DFT results

compound  space group  method  mean longitudinal polar phonon [meV]
RbUO2(NO3)3 (rubidium uranyl nitrate)  R-3c, #167  r²SCAN  26
BiCuZrS4  Imma, #74  r²SCAN  30
Cu2ZnSiTe2S2  Fmm2, #42  r²SCAN  28
Ca2NH (calcium nitride hydride)  Fd-3m, #227  r²SCAN  84
Cu3Ga3SiSe8  P-4, #81  r²SCAN  31
La2MgSiO6  R-3, #148  r²SCAN  67
elpasolite cesium silver indium chloride  -  r²SCAN+rVV10 and r²SCAN  21